Computed values

NiBi2Sr2Te2O12 (space group R-3) by PBEsol => magnetization M 0.11 μB/atom
bismuth iridium oxide (Bi2IrO6) (space group P42/mnm) by r2SCAN => magnetization M 0.00 μB/atom
intermetallic LiMgRhGa (space group F-43m) by r2SCAN => magnetization M 0.00 μB/atom
NbTa2Se2S4 (space group Cm) by r2SCAN+rVV10 => magnetization M 0.00 μB/atom
AcCoIrO6 (space group P312) by r2SCAN+U => magnetization M 0.00 μB/atom
Ni5AuIn2 (space group I4/mmm), on the lattice of CoNi5In2 by WC => magnetization M 0.05 μB/atom
cobalt manganese oxide (CoMn5O4) (space group P4mm) by r2SCAN (remark: the magnetic order is undecided) => magnetization M 0.53 μB/atom
calcium tin oxide (Ca2Sn3O8) (space group C2/m) by r2SCAN => magnetization M 0.00 μB/atom